DFT results

- AlB2-type TaB₂ (P6/mmm): MACE-MPA-0 (machine-learned potential) unit cell volume 27.66 Å³, number of atoms in the cell 3, volume per atom 9.221 Å³
- Mg₂AgAlSe₄ (magnesium silver aluminum selenide) (I4̄2m): HSE06 unit cell volume (16 atoms) 408.3 Å³